DFT results

DFT-r2SCAN run on hexagonal Cr4CP2 [P-62m, No. 189] finished: energy above hull (E_hull) = 26 meV atom⁻¹, atomisation energy per atom = 4.37 eV atom⁻¹, DOS at EF = 0.35 per eV per atom, γ_band = 5.74 mJ/(mol K²), density = 5.66 g/cm³
r2SCAN+rVV10 run on BaLaAu2Sb2 [P63/mmc] finished: energy above hull (E_hull) = 2 meV atom⁻¹, atomisation energy per atom = 4.36 eV atom⁻¹, DOS at EF = 0.38 per eV per atom, γ_band = 5.40 mJ/(mol K²), density = 8.82 g/cm³, heat of formation with spin-orbit effects included = -1.096 eV atom⁻¹
PBEsol+DMFT run on anti-rutile dititanium nitride (Ti2N) finished: Sommerfeld coefficient γ = 4.377 mJ/(mol K²)
r2SCAN+U run on trigonal Mg2NiO3 [P-3m1, No. 164] finished: S_vib at 50 K = 1.2 J/(mol K), S_vib at 100 K = 11.4 J/(mol K), S_vib at 200 K = 50.4 J/(mol K), S_vib at 298 K = 90.6 J/(mol K), S_vib at 600 K = 180.0 J/(mol K), S_vib at 1000 K = 253.2 J/(mol K)
r2SCAN+rVV10 run on monoclinic LiSbPo2 [C2/c, No. 15] finished: energy above hull (E_hull) = 45 meV atom⁻¹, atomisation energy per atom = 2.67 eV atom⁻¹, DOS at EF = 0.12 per eV per atom, γ_band = 1.16 mJ/(mol K²), density = 7.37 g/cm³, heat of formation with spin-orbit effects included = -0.290 eV atom⁻¹
DFT-r2SCAN run on orthorhombic Ti2Ge3Si [C2221, No. 20] finished: S_vib at 50 K = 9.0 J/(mol K), S_vib at 100 K = 43.8 J/(mol K), S_vib at 200 K = 114.6 J/(mol K), S_vib at 298 K = 166.8 J/(mol K), S_vib at 600 K = 266.4 J/(mol K), S_vib at 1000 K = 342.0 J/(mol K)
DFT-r2SCAN run on orthorhombic NiPd3Sb2 [Cmc21, No. 36] finished: energy above hull (E_hull) = 30 meV atom⁻¹, atomisation energy per atom = 4.03 eV atom⁻¹, DOS at EF = 0.26 per eV per atom, γ_band = 3.72 mJ/(mol K²), density = 10.22 g/cm³, heat of formation with spin-orbit effects included = -0.346 eV atom⁻¹
DFT-r2SCAN run on tetragonal Ta5VW4 [P4/mmm, No. 123] finished: energy above hull (E_hull) = 35 meV atom⁻¹, atomisation energy per atom = 7.71 eV atom⁻¹, DOS at EF = 0.85 per eV per atom, γ_band = 20.1 mJ/(mol K²), density = 16.82 g/cm³, heat of formation with spin-orbit effects included = -0.079 eV atom⁻¹
r2SCAN, harmonic, at constant volume run on high-temperature barium metasilicate (BaSiO3) finished: isochoric heat capacity at 298 K from r2SCAN harmonic lattice dynamics = 88.5 J/(mol K); vs lab value: heat capacity 90 J/(mol K) (298 K)
DFT-r2SCAN run on monoclinic Ca3CuIrO6 [C2/c, No. 15] finished: molar heat capacity at constant volume at 50 K = 33 J/(mol K), molar heat capacity at constant volume at 100 K = 98 J/(mol K), molar heat capacity at constant volume at 200 K = 183 J/(mol K), molar heat capacity at constant volume at 298 K = 222 J/(mol K), molar heat capacity at constant volume at 600 K = 260 J/(mol K), molar heat capacity at constant volume at 1000 K = 268 J/(mol K)
DFT-r2SCAN run on orthorhombic ThNiSi3 [Cmmm, No. 65] finished: energy above hull (E_hull) = 36 meV atom⁻¹, atomisation energy per atom = 5.57 eV atom⁻¹, DOS at EF = 0.29 per eV per atom, γ_band = 3.40 mJ/(mol K²), density = 7.17 g/cm³, heat of formation with spin-orbit effects included = -0.656 eV atom⁻¹
DFT-r2SCAN run on cubic TiRhPdZn [F-43m, No. 216] finished: energy above hull (E_hull) = 55 meV atom⁻¹, atomisation energy per atom = 4.61 eV atom⁻¹, DOS at EF = 0.78 per eV per atom, γ_band = 7.32 mJ/(mol K²), density = 9.39 g/cm³
DFT-r2SCAN run on monoclinic Ba2In2Sn3 [C2/m, No. 12] finished: energy above hull (E_hull) = 77 meV atom⁻¹, atomisation energy per atom = 3.22 eV atom⁻¹, DOS at EF = 0.39 per eV per atom, γ_band = 6.44 mJ/(mol K²), density = 6.28 g/cm³, heat of formation with spin-orbit effects included = -0.556 eV atom⁻¹
DFT-r2SCAN run on tetragonal V3Al [P4/mmm, No. 123] finished: energy above hull (E_hull) = 47 meV atom⁻¹, atomisation energy per atom = 4.63 eV atom⁻¹, DOS at EF = 0.47 per eV per atom, γ_band = 4.44 mJ/(mol K²), density = 5.27 g/cm³
PBEsol+DMFT run on tetragonal CrIr [P4/mmm, No. 123] finished: Sommerfeld coefficient γ = 5.802 mJ/(mol K²)
PBEsol+DMFT run on orthorhombic BaCo2Sb2 [Fmmm, No. 69] finished: Sommerfeld coefficient γ = 30.455 mJ/(mol K²)
PBEsol+DMFT run on orthorhombic HfVB4 [Pmmm, No. 47], (1,1) superlattice finished: Sommerfeld coefficient γ = 9.156 mJ/(mol K²)
r2SCAN+rVV10 run on tetragonal La2MgBi [P4/mmm, No. 123] finished: energy above hull (E_hull) = 82 meV atom⁻¹, atomisation energy per atom = 3.86 eV atom⁻¹, DOS at EF = 0.22 per eV per atom, γ_band = 2.12 mJ/(mol K²), density = 6.74 g/cm³, heat of formation with spin-orbit effects included = -0.637 eV atom⁻¹
r2SCAN+rVV10 run on orthorhombic AsPO4 [Pnma, No. 62] finished: molar heat capacity at constant volume at 50 K = 16.8 J/(mol K), molar heat capacity at constant volume at 100 K = 41.4 J/(mol K), molar heat capacity at constant volume at 200 K = 75.6 J/(mol K), molar heat capacity at constant volume at 298 K = 97.8 J/(mol K), molar heat capacity at constant volume at 600 K = 129.6 J/(mol K), molar heat capacity at constant volume at 1000 K = 141.0 J/(mol K)
PET-OMAD-S (machine-learned potential) run on cubic Ba2AuSb [Fm-3m, No. 225] finished: lowest zone-center optical phonon frequency (negative if imaginary) = 35.19 cm^-1, average linear thermal expansion coefficient at 300 K = 23.43 ppm/K, Grüneisen constant γ at 300 K = 2.017, Cp(300 K) = 103.00 J/(mol K), entropy at 298.15 K = 228.48 J/(mol K)
DFT-r2SCAN run on cubic Sc3GaN [Pm-3m, No. 221] finished: lowest zone-center optical phonon frequency (negative if imaginary) = 148.4 cm^-1, average linear thermal expansion coefficient at 300 K = 7.996 ppm/K, Grüneisen constant γ at 300 K = 1.321, Cp(300 K) = 109.80 J/(mol K), entropy at 298.15 K = 124.80 J/(mol K)
r2SCAN+rVV10 run on SrLa4Y3Se8 [R-3m] finished: energy above hull (E_hull) = 26 meV atom⁻¹, atomisation energy per atom = 5.52 eV atom⁻¹, DOS at EF = 0.55 per eV per atom, γ_band = 20.8 mJ/(mol K²), density = 6.04 g/cm³
r2SCAN+rVV10 run on orthorhombic BiSc3Te2 [Immm, No. 71] finished: energy above hull (E_hull) = 49 meV atom⁻¹, atomisation energy per atom = 4.52 eV atom⁻¹, DOS at EF = 0.62 per eV per atom, γ_band = 8.70 mJ/(mol K²), density = 6.45 g/cm³, heat of formation with spin-orbit effects included = -1.143 eV atom⁻¹
DFT-r2SCAN run on orthorhombic TaV5S2 [Immm, No. 71] finished: energy above hull (E_hull) = 146 meV atom⁻¹, atomisation energy per atom = 5.22 eV atom⁻¹, DOS at EF = 0.72 per eV per atom, γ_band = 13.52 mJ/(mol K²), density = 7.51 g/cm³, heat of formation with spin-orbit effects included = -0.567 eV atom⁻¹